Simulation summary

ScAlO3 [P63cm] (temperature: 900, carriers: electrons, doping: 19) was studied in r2SCAN meta-GGA, where its best-to-worst-axis S²σ ratio at 900 K from AMSET, at the electron concentration that maximizes the best-axis S²σ equals 1.4, its maximum figure of merit zT under electron doping at 900 K using an assumed lattice thermal conductivity equals 0.16, its deformation potential constant E_1 for electrons equals 1.8 eV, its AMSET input high-frequency relative permittivity equals 3.8, its ε_s (AMSET input) equals 13.0 and its effective polar phonon frequency in energy units equals 86 meV.
Within PET-OMat-S (machine-learned potential), MgTiPtZn [F-43m] is found to have an arithmetic mean of the Voigt and Reuss shear moduli of 48.16 GPa, a Young's modulus (Voigt–Reuss–Hill average) of 127.5 GPa, an elastic constant C11 of 150.8 GPa, an elastic constant C12 of 105.1 GPa, an elastic constant C44 of 78.96 GPa and a Poisson's ratio ν_H in the Hill approximation of 0.323.